Calculated properties

r2SCAN+SOC run on HfTaGaC (space group P3̄m1), +1% (112̄0) biaxial strain, out-of-plane dimension fixed finished: electronic DOS in a window of about ±0.2 eV centered on the Fermi energy = 0.288 states/eV per atom, energy relative to the unstrained structure = 3.843 meV atom⁻¹, mean biaxial stress (tension positive) = 4.037 GPa
r2SCAN run on Ti₂Co₃Ir (space group R3̄m), under +1.12% shear between [112̄0] and [0001] finished: electronic DOS in a window of about ±0.2 eV centered on the Fermi energy = 1.324 states/eV per atom, energy relative to the unstrained structure = 0.592 meV atom⁻¹, shearing stress (τ) = 1.304 GPa
PBEsol run on Ta₃Nb₄Co₆(101̄1) (space group R3̄m), 12.6 Å thick layer finished: electronic DOS in a window of about ±0.2 eV centered on the Fermi energy = 1.226 states/eV per atom
PBEsol+U run on Eu₂Au₄AgSn₃ (space group P4̄m2) finished: electronic DOS in a window of about ±0.2 eV centered on the Fermi energy = 0.383 states/eV per atom, spin polarisation near the Fermi level = 4.11 %, highest spin magnetic moment among all atomic sites = 6.742 μB
vdW-DF-cx run on CoNiCuSn₂ (space group P3m1), -2% biaxial strain parallel to (112̄0) finished: electronic DOS in a window of about ±0.2 eV centered on the Fermi energy = 0.590 states/eV per atom, energy relative to the unstrained structure = 9.195 meV atom⁻¹, mean biaxial stress (tension positive) = -5.090 GPa
PBEsol run on Hf7AlN2 (space group Fm-3m) finished: electronic DOS in a window of about ±0.2 eV centered on the Fermi energy = 0.824 states/eV per atom, Hill-averaged shear modulus G_H = 76.86 GPa, Hill-averaged Young's modulus = 199.1 GPa, elastic stiffness constant C11 = 266.2 GPa, elastic stiffness constant C12 = 109.9 GPa, elastic stiffness constant C44 = 75.99 GPa
LDA run on MgCd2SnO4 (space group Imm2) finished: electronic DOS in a window of about ±0.2 eV centered on the Fermi energy = 0.028 states/eV per atom
HSE06 run on MgTi₂C (space group R3̄m) finished: electronic DOS in a window of about ±0.2 eV centered on the Fermi energy = 0.371 states/eV per atom, ⟨v_F⟩ = 3.759 10⁵ m/s
r2SCAN run on Pt2Zn4AlSi (space group P-6m2) finished: electronic DOS in a window of about ±0.2 eV centered on the Fermi energy = 0.140 states/eV per atom
r2SCAN run on eta-AuSn₄ (space group Ccce), -0.8% uniaxial strain parallel to [001] finished: electronic DOS in a window of about ±0.2 eV centered on the Fermi energy = 0.406 states/eV per atom, energy relative to the unstrained structure = 0.464 meV atom⁻¹, uniaxial normal stress (compression negative) = -0.623 GPa
rev-vdW-DF2 run on HfTaCoNi (space group Amm2) finished: electronic DOS in a window of about ±0.2 eV centered on the Fermi energy = 0.522 states/eV per atom, ⟨v_F⟩ = 3.206 10⁵ m/s
MS-PBEl run on V₂NSb (space group P6₃/mmc) finished: electronic DOS in a window of about ±0.2 eV centered on the Fermi energy = 1.048 states/eV per atom
SCAN run on Zr₃MoRu₂Si₃ (space group Amm2), -0.5% uniaxial strain parallel to [001] (remark: doubtful: the average over energy may be far from the value at the Fermi level itself, and can even change the other way) finished: electronic DOS in a window of about ±0.2 eV centered on the Fermi energy = 0.322 states/eV per atom
LDA run on Ru3Cu (space group Pmmm) finished: electronic DOS in a window of about ±0.2 eV centered on the Fermi energy = 1.093 states/eV per atom, ⟨v_F⟩ = 3.602 10⁵ m/s
PBEsol run on Zr4SiN5 (space group R-3m), at 2 GPa finished: electronic DOS in a window of about ±0.2 eV centered on the Fermi energy = 0.341 states/eV per atom
LDA run on ScRhPt₂ (space group P4/mmm), +2% uniaxial strain parallel to [100] finished: electronic DOS in a window of about ±0.2 eV centered on the Fermi energy = 0.872 states/eV per atom, ⟨v_F⟩ = 4.085 10⁵ m/s
r2SCAN run on NbCu (space group P4/mmm), at the lattice parameters of NbPt finished: electronic DOS in a window of about ±0.2 eV centered on the Fermi energy = 0.914 states/eV per atom, ⟨v_F⟩ = 4.989 10⁵ m/s, orientationally averaged unscreened plasma frequency = 7.025 eV, intraband plasma frequency ω_p (E ∥ ab) = 7.787 eV, Drude plasma frequency for light polarized along c = 5.175 eV, mean ρ_0 × λ over crystal directions = 6.235 10⁻¹⁶ Ω m²
LDA run on Nb4Ta3Mo2 (space group P-3m1) finished: electronic DOS in a window of about ±0.2 eV centered on the Fermi energy = 1.035 states/eV per atom
HSE06 run on ZrTi₂S (space group Cmcm) finished: electronic DOS in a window of about ±0.2 eV centered on the Fermi energy = 0.427 states/eV per atom, Hill-averaged shear modulus G_H = 94.45 GPa, Hill-averaged Young's modulus = 234.5 GPa, VRH Poisson's ratio = 0.242, longitudinal sound velocity v_l (polycrystalline) = 7.017 km s⁻¹, transverse elastic wave velocity in the polycrystal = 4.095 km s⁻¹
LDA run on Au₂GeSb(112̄0) (space group R3̄m), 5.9 Å thick layer finished: electronic DOS in a window of about ±0.2 eV centered on the Fermi energy = 0.573 states/eV per atom
PBEsol run on SrNiCuSi (space group P6̄m2) finished: electronic DOS in a window of about ±0.2 eV centered on the Fermi energy = 0.473 states/eV per atom, Hill-averaged shear modulus G_H = 36.38 GPa, Hill-averaged Young's modulus = 94.48 GPa, elastic stiffness constant C11 = 184.7 GPa, elastic stiffness constant C12 = 68.24 GPa, elastic stiffness constant C13 = 28.93 GPa
OFR2 run on Zr₂PtSi₂ (space group Immm) finished: electronic DOS in a window of about ±0.2 eV centered on the Fermi energy = 0.546 states/eV per atom
LDA run on purple plague (AuAl₂), under +3% shear between [001] and [110] finished: electronic DOS in a window of about ±0.2 eV centered on the Fermi energy = 0.295 states/eV per atom, ⟨v_F⟩ = 11.10 10⁵ m/s
LDA run on 1T-SiTe₂ (space group P3̄m1), +1% uniaxial strain parallel to [112̄0] (remark: doubtful) finished: electronic DOS in a window of about ±0.2 eV centered on the Fermi energy = 0.473 states/eV per atom